Computed values

r2SCAN+rVV10 predicts that K2SnAs2S6 [P-3] has a K RMS displacement per axis at 298 K of 0.169 Å, a Sn RMS displacement per axis at 298 K of 0.105 Å, an As RMS displacement per axis at 298 K of 0.117 Å and a S RMS displacement per axis at 298 K of 0.137 Å.
PET-OMat-S (machine-learned potential) gives NbWOs6 [P-3m1] a lowest ω_opt(Γ) (< 0 if imaginary) of 78.04 cm⁻¹.